Calculated properties

1. CuC$_5$NH$_5$Cl$_3$ (space group P$\bar{1}$): r²SCAN+rVV10 total magnetic moment 0.00 μB per formula unit